1. AgPd2Sn [P4/mmm]: WC (remark: doubtful: it includes the strain energy of another functional's geometry) energy of mixing from Pd3Sn and Ag3Sn in the Pm-3m structure -1.622 meV/atom